DFT results

ordered CaTa0.5Nb0.5O2F (Pm), temperature: 300 by r²SCAN → c-axis phonon thermal conductivity κph at T = 300 K (Boltzmann transport equation, r²SCAN meta-GGA) 2.38 W m-1 K-1
TlGeTe2 (P2_1/c), temperature: 300 by r2SCAN+rVV10 → c-axis phonon thermal conductivity κph at T = 300 K (Boltzmann transport equation, r²SCAN meta-GGA) 0.33 W m-1 K-1